Compound & Symmetry & System & Theory & Result \\
\hline
PtZnAgSb & F-43m & - & HSE & calculated VBM–CBM gap 0.00 eV \\
CeMgTeO6 & P-31c & - & r²SCAN & energy above the convex hull 15 meV atom⁻¹; cohesive energy 5.18 eV/atom; theoretical density 5.68 g/cm³; formation energy with SOC -2.401 eV/atom \\
Al1 As2 B1 & No. 25 & +3% equibiaxial strain in (001), other strain components zero & PET-OMat-S+D3(BJ) (machine-learned potential) & lowest Γ-point phonon frequency excluding acoustic modes (imaginary reported as negative) 64.94 cm-1 \\
intermetallic ScCoAl$_4$ & No. 51 & - & r²SCAN & per-atom electron population of the occupied Sc(3d) states 1.9; barycentre of the filled part of the Sc 3d band referenced to the Fermi energy -2.34 eV; per-atom electron population of the occupied Co(3d) states 8.1; barycentre of the filled part of the Co 3d band referenced to the Fermi energy -2.33 eV; per-atom electron population of the occupied Al(3p) states 2.3; barycentre of the filled part of the Al 3p band referenced to the Fermi energy -4.09 eV \\